Simulation summary

tetragonal tantalum vanadium oxide TaVO5 (#85)
functional: r2SCAN
ΔE(VB1–VB2): 0.00 eV

hexagonal scandium manganese silicide Sc2Mn3Si (#194), double counting: fixed, bands: r2scan, kelvin: 300
functional: r2SCAN+DMFT at 300 K with a fixed double counting
minimum of the magnetic-ion character at the VBM and at the CBM (DMFT, 0 if gapless or if the gap is set by a wide band): 0.00 %

Ca2TaPt4Ga3 (P-4m2)
functional: r2SCAN
elastic shear modulus: 37.1 GPa
Young's modulus of elasticity: 101 GPa
Poisson coefficient: 0.37
density ρ: 11 g/cm3
K: 125 GPa
universal anisotropy: 0.82

paraelectric tin hexathiohypodiphosphate, p-type carriers
functional: HSE06 with spin–orbit coupling
Seebeck coefficient at 300 K and a carrier concentration of 1e+18 cm⁻³: 590 μV/K
Seebeck coefficient at 300 K and a carrier concentration of 1e+19 cm⁻³: 392 μV/K
Seebeck coefficient at 300 K and a carrier concentration of 1e+20 cm⁻³: 199 μV/K
Seebeck coefficient at 300 K and a carrier concentration of 1e+21 cm⁻³: 66 μV/K

hexagonal FeNi2 intermetallic (#189)
functional: LDA
remark: doubtful: it includes the strain energy of another functional's geometry
E_f: 0.01 eV per atom

hexagonal Dy5Ge3C (#193)
functional: r2SCAN
real permittivity ε′ at 633 nm: 7.0
imaginary part of the dielectric function at 633 nm: 13

Ba3Sn2As4 (P21/c)
functional: r2SCAN+rVV10 shifted to the HSE06 gap
calculated energy difference ΔE (absorption onset minus band gap): 0.22 eV
threshold energy for direct absorption of 10 per micrometer: 1.79 eV
direct optical absorption coefficient α at λ = 589 nm: 20 per μm
limiting efficiency of a 0.5-micrometre-thick solar cell based on the direct absorption spectrum: 26.3 %

tetragonal LaIrCuGa2 intermetallic (#129)
functional: r2SCAN
ω_p: 4.36 eV
RMS Fermi velocity: 5.28 ×10⁵ m/s
bulk resistivity × electron mean free path: 14.9 ×10⁻¹⁶ Ω m²
smallest intraband plasma frequency: 4.00 eV
highest plasma frequency ω_p in any direction: 4.53 eV
product of resistivity and electron mean free path along the most favourable axis: 13.9 ×10⁻¹⁶ Ω m²

rhombohedral sodium indium chloride Na3InCl6 (#146)
functional: PET-OMat-S (machine-learned potential)
lowest Γ-point phonon frequency excluding acoustic modes (imaginary reported as negative): 73.31 cm^-1

Ru2Si in contact with In2AsP(001)
functional: r2SCAN
interfacial energy: 1.10 J/m^2

orthorhombic uranium nickel germanide UNiGe (#62)
functional: r2SCAN
density ρ: 11.41 g/cm3
E_compound − E_competing phases: -61 meV atom⁻¹
atomization energy per atom: 5.19 eV per atom
electronic DOS g(E_F): 0.67 per eV per atom

fcc iridium
functional: r2SCAN
CIELAB lightness L*: 89
redness (a*): 1
yellowness (b*): -1
chroma C*: 1

orthorhombic Mg5Zr3Ta intermetallic (#44)
functional: r2SCAN
B_0: 61 GPa

Hg4Zn2Se3Te3 (P3m1), Cd substituting for Zn (next to 4 Se), 1 in 6
functional: MACE-MPA-0 (machine-learned potential)
substitution energy E_sub: -0.25 eV

orthorhombic EuMg2Au intermetallic (#63)
functional: r2SCAN
volume: 24.7 Å3/atom

V2AuGe (P-1)
functional: r2SCAN
volume: 14.9 Å3/atom

monoclinic Cu2CdGeSe3S (#8), n-type carriers
functional: HSE06 with spin–orbit coupling
Seebeck coefficient at 600 K and a carrier concentration of 1e+18 cm⁻³: -318 μV/K
Seebeck coefficient at 600 K and a carrier concentration of 1e+19 cm⁻³: -144 μV/K
Seebeck coefficient at 600 K and a carrier concentration of 1e+20 cm⁻³: -65 μV/K

orthorhombic yttrium orthoferrite (110) with an orthorhombic distrontium silicide (100) overlayer
functional: r2SCAN+rVV10
work of separation: 1.89 J/m^2
shortest interfacial contact distance: 2.32 Å
interfacial dipole shift: -0.901 eV

triclinic chromium orthophosphate (#2)
functional: r2SCAN+U shifted to the HSE06 gap
long-wavelength index of refraction: 1.76
ε_inf: 3.10
refractive index at 589 nm: 1.79
Δn(λ → ∞): 0.108
Δn(589 nm): 0.120
V_d: 34

PuBr3-type dysprosium chloride (021) with a cubic ceria(111) overlayer
functional: r2SCAN+rVV10
work of separation: 0.52 J/m^2
shortest interfacial contact distance: 2.27 Å
interfacial dipole shift: -1.30 eV

hexagonal germanium(IV) oxide, substitutional Hf impurity at the Ge site neighboring the Ge vacancy (Hf(Ge)–V(Ge))
functional: HSE06
remark: Hf_Ge–v_Ge(-4) may not be converged; shallow levels aren't counted
lowest stable charge state: -4 e

monoclinic ordered Ta2.5Nb2.5Mo (#12), (110) facet
functional: r2SCAN
specific surface energy: 2.75 J/m^2

monoclinic magnesium manganese vanadium sulfide Mg2Mn3VS8 (#12)
functional: r2SCAN
elastic constant C11: 116 GPa
elastic constant C12: 53.4 GPa
elastic constant C13: 47.8 GPa
elastic constant C22: 122 GPa
elastic constant C23: 45.0 GPa
elastic constant C33: 123 GPa

Hf2GeN (P63/mmc)
functional: r2SCAN
real permittivity ε′ at 633 nm: -3.0
imaginary part of the dielectric function at 633 nm: 17